[PET-OMat-S (machine-learned potential)] Cu2HgSnS4 (space group Aem2): ΔE relative to the I-42m configuration = 58.17 meV/atom